## AlCsS2 in No. 15
r²SCAN+rVV10 results
bulk modulus: 34 GPa

## B6CaO18Sr6Zr in No. 148
DFT-r2SCAN results
bulk modulus: 66 GPa

## CoCrO6Sb in No. 102
r²SCAN+U results
bulk modulus: 222 GPa

## Mn3O16Sn3Te2 in No. 8
r²SCAN+U results
bulk modulus: 113 GPa

## Cu2PtSc3 in No. 123
DFT-HSE06 results
bulk modulus: 103 GPa

## La3Pd8Pt in No. 166
DFT-r2SCAN results
bulk modulus: 129 GPa

## ordered K0.5Rb0.5ClF in No. 63
HSE03 results
bulk modulus: 19 GPa

## Be2O4Si in No. 148
HSE06+D3 results
bulk modulus: 197 GPa
experiment: bulk modulus 208.6 GPa (phenakite, 298 K)